formula	symmetry	functional	electron lifetime at 2 eV (G0W0 on PBEsol) [fs]	electron IMFP at 2 eV from PBEsol-based G0W0 [nm]	electron IMFP at 5 eV from PBEsol-based G0W0 [nm]	G0W0/PBEsol hot-hole lifetime at 2 eV [fs]	PBEsol+G₀W₀ inelastic mean free path (IMFP) of 2 eV holes [nm]	ratio of majority-spin to minority-spin electron inelastic mean free paths at 2 eV (G0W0 on PBEsol)
Fe6MnSi	Cmmm, No. 65	G0W0 from PBEsol	2.9	0.7	0.7	3.4	0.3	3.9